Computed values

MnAuGa in P6_3/mmc by LDA (remark: doubtful: it includes the strain energy of another functional's geometry) → formation energy from the elements 0.0 eV atom⁻¹
Bi2Se2ICl in P3m1, 2 + 2 superlattice by rev-vdW-DF2 → formation energy from the elements -0.6 eV atom⁻¹
Al2BP2As in I-4m2 by r2SCAN → formation energy from the elements -0.4 eV atom⁻¹
NaYbP2S6 in P-1 by optB88-vdW → formation energy from the elements -0.9 eV atom⁻¹
NdNi2Ge2 in I4/mmm by r2SCAN → formation energy from the elements -0.7 eV atom⁻¹
La4Ir3 in I-43d by r2SCAN → formation energy from the elements -0.8 eV atom⁻¹
C18H22CuN4O8S2 in P-1 by r2SCAN+rVV10 → formation energy from the elements -0.4 eV atom⁻¹
BaSr2Sc2O6 in I4/mmm by r2SCAN → formation energy from the elements -3.3 eV atom⁻¹
pyroxene-type BiGaO3 by r2SCANh → formation energy from the elements -1.7 eV atom⁻¹
Ni2AgAl4 in R-3m by SOGGA (remark: doubtful: it includes the strain energy of another functional's geometry) → formation energy from the elements -0.2 eV atom⁻¹
Y5Ir4Ge10 in P4/mbm by r2SCAN → formation energy from the elements -0.8 eV atom⁻¹
SrCrSnAs2 in C2/m by r2SCAN → formation energy from the elements -0.6 eV atom⁻¹
Cd5Pb3Sn2Se4Te6 in C2 by PET-OMAD-S (machine-learned potential) → formation energy from the elements -0.3 eV atom⁻¹
HfNbSeSTe2 in P3m1, 2 + 2 superlattice by r2SCAN+rVV10 → formation energy from the elements -1.0 eV atom⁻¹
Ti4InAlN2 in P-3m1 by r2SCAN+rVV10 → formation energy from the elements -1.3 eV atom⁻¹
LiPbPaS4 in Imma by r2SCAN+rVV10 → formation energy from the elements -1.4 eV atom⁻¹
AuZn2Ga in P4/mmm by PBEsol+D3(BJ) → formation energy from the elements -0.1 eV atom⁻¹
Ca2Ag3In2 in C2/m by LDA (remark: doubtful: it includes the strain energy of another functional's geometry) → formation energy from the elements -0.3 eV atom⁻¹
Zn2SiO4 in I-42m by MACE-MPA-0 (machine-learned potential) → formation energy from the elements -2.2 eV atom⁻¹ [experimental value: Zn2SiO4 (willemite, R-3): formation enthalpy = -1636.5 kJ/mol, or -2.423 eV/atom (298 K)]
CsKSrI4 in I4mm by r2SCAN+rVV10 → formation energy from the elements -1.7 eV atom⁻¹
In2Se5 in C2/m by r2SCAN+rVV10 → formation energy from the elements -0.4 eV atom⁻¹
IrPdGa2 in P4/mmm by r2SCAN → formation energy from the elements -0.5 eV atom⁻¹
K2CaBr4 in C2/m by r2SCAN+D3(BJ)-ATM → formation energy from the elements -2.3 eV atom⁻¹
Bi2MnHfS6 in P2_1/c by r2SCAN+rVV10 → formation energy from the elements -1.0 eV atom⁻¹
PbSiN2 in I-42d by r2SCAN+rVV10 → formation energy from the elements -0.5 eV atom⁻¹
Sc3Ag3ReSe8 in R-3m by r2SCAN → formation energy from the elements -1.0 eV atom⁻¹
MnZr2Se4 in C2/m by r2SCAN → formation energy from the elements -1.4 eV atom⁻¹
Zr5Co19P12 in P-62m by r2SCAN → formation energy from the elements -0.8 eV atom⁻¹
HfNbSiN in R3m by r2SCAN → formation energy from the elements -0.9 eV atom⁻¹
cubic ScN by r2SCAN → formation energy from the elements -2.2 eV atom⁻¹ [experimental value: formation enthalpy = -284.5 kJ/mol (single crystal, 298 K)]
Y3CuZn2 in P4/mmm by r2SCAN → formation energy from the elements -0.3 eV atom⁻¹
Nb2VFe in P4/mmm by r2SCAN → formation energy from the elements 0.0 eV atom⁻¹